compound	symmetry	method	remark	result
KMgVO4 (potassium magnesium vanadium oxide)	Cc, no. 9	r2SCAN+rVV10	-	unit-cell volume 450.5 Å³; number of atoms in the cell 28
TaTi2C3 (tantalum titanium carbide)	P-3m1, no. 164	r²SCAN	-	unit-cell volume 62.92 Å³; number of atoms in the cell 6
Mg2PbBi2 intermetallic	P-3m1, no. 164	r2SCAN+rVV10	-	unit-cell volume (Z = 1) 153.6 Å³; volume per atom 30.72 Å³
Fe3CoPt2 intermetallic	P3m1, no. 156	PBEsol	doubtful: the run may have ended in a false, metastable or unconverged electronic or spin state	unit-cell volume (6 atoms) 74.48 Å³
La8PdSn2 intermetallic	C2/m, no. 12	PET-OMat-S (machine-learned potential)	-	unit-cell volume 713.7 Å³; number of formula units Z 2
In2Ga3N5 (indium gallium nitride)	I-4m2, no. 119	PET-MAD-S 1.6+D3(BJ) (machine-learned potential)	-	unit-cell volume 256.6 Å³; number of formula units Z 2
MgTiRhIn intermetallic	P4mm, no. 99	r²SCAN	-	unit-cell volume (Z = 1) 70.80 Å³; volume per atom 17.70 Å³
K2PtCl6-type Rb2TiCl6	-	PBEsol	-	unit-cell volume (Z = 4) 971.4 Å³